DFT results

tetragonal intermetallic PtHg2 [No. 123] was studied in PBEsol, where its cell volume V (3 atoms) equals 65.34 Å³. monoclinic CdPSe2S [No. 12] was studied in HSE06+D3, where its volume of the conventional unit cell equals 456.6 Å³ and its number of atoms in the cell equals 20. B2 IrAl was studied in LDA, where its cell volume V (2 atoms) equals 26.22 Å³. Within PBEsol, tetragonal cesium silver thallium chloride (Cs2AgTlCl6) [No. 123] is found to have a unit cell volume (Z = 1) of 290.3 Å³. B2 AgBr was studied in GFN1-xTB (tight binding), where its volume of the unit cell (2 atoms) equals 45.31 Å³. tetragonal intermetallic Zr4CoAg [No. 124] was studied in r2SCAN+rVV10, where its volume of the conventional unit cell (12 atoms) equals 235.6 Å³. Within PBEsol, tetragonal intermetallic AuPd2In [No. 123] is found to have a unit cell volume (Z = 1) of 64.94 Å³. hexagonal SiC [No. 187] was studied in GFN1-xTB (tight binding), where its cell volume V equals 19.55 Å³ and its number of atoms in the cell equals 2. Within PBEsol, delafossite YCuO2 [R-3m] is found to have a unit cell volume (hexagonal axes, 12 atoms) of 180.8 Å³. tetragonal lithium tungsten sulfide (Li2WS4) [No. 121] was studied in r2SCAN, where its unit cell volume equals 346.1 Å³ and its number of formula units Z equals 2. Within PBE, trigonal gallium aluminum arsenide (Ga3AlAs4) [No. 156] is found to have a unit cell volume of 191.0 Å³ and a number of formula units Z of 1. Within PET-MAD-S 1.6 (machine-learned potential), orthorhombic ordered In0.25Al0.75As [No. 38] is found to have a cell volume of 387.4 Å³ and a number of atoms in the cell of 16. tetragonal niobium platinum silicide (NbPt3Si) [No. 129] was studied in r2SCAN, where its unit-cell volume (Z = 2) equals 157.0 Å³. Rb4Ce3UTe8 [R-3m] was studied in r2SCAN+rVV10, where its unit cell volume (hexagonal axes, Z = 3) equals 1900 Å³. Ga2GeSe [I-42d] was studied in r2SCAN+rVV10, where its unit-cell volume (16 atoms) equals 375.2 Å³. tetragonal ordered Ti3Sc0.5In0.5N [No. 123] was studied in PET-OMAD-S (machine-learned potential), where its conventional cell volume equals 145.2 Å³ and its number of atoms in the cell equals 10. Within PBEsol, orthorhombic intermetallic TiCoIr [No. 74] is found to have a unit cell volume (12 atoms) of 163.0 Å³. Within HSEsol, cubic cesium barium tin chloride (CsBa3SnCl3) [No. 221] is found to have a conventional cell volume of 302.3 Å³, a number of atoms in the cell of 8 and a volume per atom of 37.79 Å³. Within MS2, orthorhombic Ag8SiS6 [No. 33] (remark: it relaxed far from the starting structure) is found to have a unit-cell volume (Z = 4) of 1163 Å³ and a volume per atom of 19.38 Å³. Within PET-OMAD-S+D3(BJ) (machine-learned potential), In2TeSe [R3m] is found to have a cell volume V (hexagonal axes) of 717.9 Å³ and a number of atoms in the cell of 24. In2GaAl3N6 [P31m] was studied in MACE-MPA-0+D3(BJ) (machine-learned potential), where its unit cell volume equals 146.6 Å³ and its number of atoms in the cell equals 12. Within PET-OMat-S (machine-learned potential), rhombohedral GeSi5N8 [No. 166] is found to have a unit-cell volume (hexagonal axes) of 366.1 Å³ and a number of formula units Z of 3. orthorhombic iron nickel arsenide (FeNiAs2) [No. 51] was studied in r2SCAN, where its unit cell volume equals 115.6 Å³ and its number of atoms in the cell equals 8. rhombohedral gallium indium nitride (Ga6InN7) [No. 166] was studied in PET-OMat-S (machine-learned potential), where its volume of the unit cell (hexagonal axes) equals 430.0 Å³, its number of atoms in the cell equals 42 and its volume per atom equals 10.24 Å³. tetragonal intermetallic Mn4Ni5PdCu2 [No. 107] was studied in PBEsol, where its cell volume V (Z = 2) equals 283.8 Å³. tetragonal Cu2CdSiS4 [No. 121] was studied in HSEsol, where its unit cell volume (16 atoms) equals 300.3 Å³. Ti3PO2 [Cmcm] was studied in PBE, where its cell volume equals 284.4 Å³, its number of formula units Z equals 4 and its volume per atom equals 11.85 Å³. orthorhombic W2CoIrNi2Si6 [No. 42] was studied in PET-OMat-S (machine-learned potential), where its unit-cell volume (48 atoms) equals 700.3 Å³. C15 TaV2 [No. 227] was studied in r2SCAN, where its unit cell volume equals 358.0 Å³, its number of formula units Z equals 8 and its volume per atom equals 14.92 Å³. Within r2SCAN+rVV10, rhombohedral lithium zirconium ruthenium chloride (Li2Zr6Ru3Cl6) [No. 148] is found to have a volume of the conventional unit cell (hexagonal axes, 51 atoms) of 1013 Å³. cubic HfSeTe [No. 216] was studied in r2SCAN, where its unit cell volume (Z = 16) equals 1404 Å³. Within r2SCAN, tetragonal K2NbO3Cl [No. 107] is found to have a cell volume V of 268.5 Å³ and a number of formula units Z of 2.